r2SCAN+rVV10 predicts that orthorhombic Rb2MnTe2 (Ibam, #72) has a unit cell volume of 774.8 Å³, a number of atoms in the cell of 20 and a volume per atom of 38.74 Å³.
DFT-r2SCAN predicts that ScP5 (P21/m) has a unit cell volume of 224.6 Å³, a number of atoms in the cell of 12 and a volume per atom of 18.72 Å³.
DFT-PBEsol gives tetragonal CaAu3B (P4mm, #99) a unit cell volume of 86.64 Å³ and a number of atoms in the cell of 5.
r2SCAN+SOC gives tetragonal SrLa2 (I4/mmm, #139) a unit cell volume of 255.5 Å³ and a number of formula units Z of 2.
DFT-r2SCAN predicts that monoclinic CaGaTaO5 (C2/c, #15) has a unit cell volume of 414.7 Å³, a number of formula units Z of 4 and a volume per atom of 12.96 Å³.
DFT-r2SCAN predicts that PbY2Th2O6 (I4/mmm) has a unit cell volume (Z = 2) of 386.3 Å³.
MACE-MPA-0 (machine-learned potential) predicts that rhombohedral BaCa3Rh6Cu2 (R3m, #160) has a unit cell volume (hexagonal axes) of 671.8 Å³ and a number of formula units Z of 3.
r2SCAN+rVV10 gives tetragonal CaB3Te (I4/mmm, #139) a unit cell volume of 341.2 Å³, a number of atoms in the cell of 20 and a volume per atom of 17.06 Å³.
RPBE predicts that orthorhombic HfTiSn2O8 (Imm2, #44) has a unit cell volume (24 atoms) of 302.9 Å³.
DFT-PBEsol predicts that HfZrO4 (Pc, #7) has a unit cell volume (12 atoms) of 137.6 Å³.
r2SCAN-L gives rhombohedral SrNiCuAl (R3m, #160) a unit cell volume (hexagonal axes) of 244.2 Å³ and a number of formula units Z of 3.
DFT-PBEsol predicts that HfSiSe (P4/nmm) has a unit cell volume (6 atoms) of 105.5 Å³ and a volume per atom of 17.59 Å³.
r2SCAN+rVV10 gives hexagonal ThPdPb (P-62m, #189) a unit cell volume of 218.2 Å³, a number of formula units Z of 3 and a volume per atom of 24.24 Å³.
PET-OMat-S (machine-learned potential) predicts that zincblende MgSe has a unit cell volume of 215.9 Å³, a number of formula units Z of 4 and a volume per atom of 26.98 Å³.
DFT-PBEsol gives InAlGa3Sb5 (Cm) a unit cell volume of 597.0 Å³, a number of formula units Z of 2 and a volume per atom of 29.85 Å³.
PET-OMAD-S (machine-learned potential) gives tetragonal LaRhGe3 (I4mm, #107) a unit cell volume of 192.8 Å³ and a number of formula units Z of 2.
DFT-PBE predicts that Ti (Im-3m) has a unit cell volume of 34.41 Å³, a number of atoms in the cell of 2 and a volume per atom of 17.20 Å³.
PET-OMat-S (machine-learned potential) gives monoclinic Co4Ge7Si (C2, #5) a unit cell volume of 345.1 Å³, a number of atoms in the cell of 24 and a volume per atom of 14.38 Å³.
DFT-r2SCAN predicts that trigonal CdGa4ON4 (P3m1, #156) has a unit cell volume (20 atoms) of 242.8 Å³ and a volume per atom of 12.14 Å³.
r2SCAN+U gives Ni2V4O9 (Cc) a unit cell volume of 594.6 Å³ and a number of atoms in the cell of 60.
r2SCAN+U predicts that monoclinic Li3MnSn2O7 (C2/c, #15) has a unit cell volume of 557.4 Å³ and a number of formula units Z of 4.
DFT (LDA) gives rhombohedral Pb3CdSTe3 (R3m, #160) a unit cell volume (hexagonal axes, Z = 3) of 687.2 Å³.
optB88-vdW predicts that monoclinic WMoS4 (Pm, #6) has a unit cell volume of 224.1 Å³, a number of formula units Z of 2 and a volume per atom of 18.68 Å³.
PET-MAD-S 1.6 (machine-learned potential) predicts that PbHg4S2Se3 (Imm2) has a unit cell volume of 599.9 Å³ and a number of formula units Z of 2.